Computed values

Compound, Symmetry, Case, Functional, Maximum power factor divided by relaxation time at 300 K [×10¹⁰ W/(m K² s)], Maximum power factor divided by relaxation time at 600 K [×10¹⁰ W/(m K² s)], Maximum power factor divided by relaxation time at 900 K [×10¹⁰ W/(m K² s)]
SnBaF4, #129, n-type carriers, HSE06 + SOC, 12, 24, 35